* HfZr2Ru3 (P4/mmm): r2SCAN electrons per atom (filled shells, Hf 5d) 2.8, band centre from the Fermi level (filled shells, Hf 5d) -3.07 eV, electrons per atom (filled shells, Zr 4d) 2.9, band centre from the Fermi level (filled shells, Zr 4d) -2.99 eV, electrons per atom (filled shells, Ru 4d) 7.4, band centre from the Fermi level (filled shells, Ru 4d) -2.85 eV